Computed values

Task: estimate the HSE06+D3(BJ) result for GeNbSe [P4/nmm, no. 129] (remark: doubtful: the cells may differ in a second way, such as a distortion that only some of them made, so their differences needn't come from the stated change).
Answer: cell volume V 99.94 Å³, number of formula units Z 2 and volume per atom 16.66 Å³

Q: What does r2SCAN meta-GGA give for GaSe8Ti4 [R-3m, no. 166]?
A: The unit cell volume (hexagonal axes) is 900.5 Å³, the number of formula units Z is 3 and the volume per atom is 23.09 Å³.

Q: What does r2SCAN meta-GGA give for Sr2AgWO6 [C2/m]?
A: The conventional cell volume is 275.8 Å³ and the number of formula units Z is 2.

Task: estimate the DFT (PBEsol) result for moly disilicide [Fm-3m, no. 225].
Answer: unit cell volume 195.0 Å³ and number of atoms in the cell 12

Task: estimate the HSE06 hybrid DFT result for CuV7 [I4/mmm, no. 139].
Answer: cell volume (16 atoms) 206.5 Å³

Q: What does GFN1-xTB (tight binding) give for As6Ga4In3Sb [Cm, no. 8]?
A: The conventional cell volume (28 atoms) is 701.8 Å³.

Task: estimate the r2SCAN meta-GGA result for Ge7La4 [C222_1, no. 20].
Answer: volume of the unit cell 1086 Å³ and number of formula units Z 4

Q: What does DFT (PBEsol) give for C5GePb5Sn [Cm, no. 8]?
A: The unit cell volume (Z = 2) is 474.7 Å³.

Q: What does SCAN give for Be3HgSe4 [P-43m, no. 215]?
A: The cell volume is 158.4 Å³, the number of atoms in the cell is 8 and the volume per atom is 19.80 Å³.

Task: estimate the rMS-RPBEl result for Au3NaTe4Ti [P-43m, no. 215].
Answer: cell volume V 272.9 Å³ and number of formula units Z 1

Task: estimate the DFT (PBEsol) result for ThOsI [P-3m1].
Answer: unit-cell volume 185.6 Å³ and number of formula units Z 2

Task: estimate the r2SCAN meta-GGA result for Co4Ni2Al5In [I4/mmm].
Answer: unit cell volume 289.0 Å³, number of formula units Z 2 and volume per atom 12.04 Å³

Task: estimate the r2SCAN+U result for CoLiMnO4 [Imma, no. 74].
Answer: volume of the unit cell (28 atoms) 259.6 Å³

Q: What does r2SCAN+rVV10 give for Co4In3PbSn4 [Amm2, no. 38]?
A: The conventional cell volume (24 atoms) is 436.6 Å³ and the volume per atom is 18.19 Å³.

Q: What does PET-MAD-S 1.6 (machine-learned potential) give for Zr4TaAl [Amm2]?
A: The cell volume is 251.5 Å³ and the number of atoms in the cell is 12.

Q: What does DFT (PBE) give for LaI [P63/mmc]?
A: The unit cell volume (Z = 2) is 133.0 Å³.

Q: What does HSE06 hybrid DFT give for NbIrZn [Cmcm]?
A: The cell volume (12 atoms) is 188.1 Å³.

Task: estimate the r2SCAN+rVV10 result for Rh2SbTe6 [Pmn2_1, no. 31].
Answer: volume of the unit cell 484.2 Å³ and number of formula units Z 2

Task: estimate the TM result for CuCdHgAlSe4 [I-4].
Answer: unit-cell volume (Z = 2) 395.7 Å³

Task: estimate the r2SCAN meta-GGA result for C10Mo4Sc4TaTi [R-3m, no. 166].
Answer: unit cell volume (hexagonal axes) 660.0 Å³, number of atoms in the cell 60 and volume per atom 11.00 Å³

Task: estimate the r2SCAN+D4 result for LaO(OH) [Pmn21].
Answer: unit cell volume 105.0 Å³ and number of formula units Z 2

Task: estimate the HSE06+D3 result for boron monosulfide [P-3m1, no. 164].
Answer: conventional cell volume (4 atoms) 55.83 Å³

Task: estimate the r2SCAN+U result for BGeMnO5 [P2_1/c, no. 14].
Answer: cell volume V 583.0 Å³, number of formula units Z 8 and volume per atom 9.110 Å³

Task: estimate the HSE06 hybrid DFT result for Si2SnGe [Fmm2].
Answer: cell volume V (16 atoms) 406.5 Å³ and volume per atom 25.41 Å³

Task: estimate the DFT (PBEsol) result for GePtSi [P4/nmm, no. 129].
Answer: cell volume V 101.7 Å³ and number of atoms in the cell 6

Q: What does PET-OMAD-S (machine-learned potential) give for SnPb2S3 [Immm]?
A: The unit cell volume (Z = 2) is 300.1 Å³.

Task: estimate the DFT (PBEsol) result for Ca2DyO3 [P-3m1, no. 164].
Answer: unit cell volume (6 atoms) 81.39 Å³

Task: estimate the DFT (PBE) result for In2AlGaO6 [R3].
Answer: cell volume (hexagonal axes) 337.1 Å³, number of formula units Z 3 and volume per atom 11.24 Å³

Q: What does HSE06 hybrid DFT give for Co2GePtSi2 [Amm2, no. 38]?
A: The cell volume V (Z = 2) is 161.1 Å³ and the volume per atom is 13.43 Å³.

Q: What does r2SCAN meta-GGA give for Ca2Hg11Pb5 [P3m1, no. 156]?
A: The cell volume V (18 atoms) is 479.7 Å³.

Q: What does HSE12s give for AgPd6Pt2 [Immm, no. 71]?
A: The volume of the unit cell (Z = 2) is 273.0 Å³ and the volume per atom is 15.17 Å³.

Task: estimate the r2SCAN+rVV10 result for Al9Co2Sr [P6/mmm, no. 191].
Answer: unit cell volume 207.1 Å³, number of formula units Z 1 and volume per atom 17.26 Å³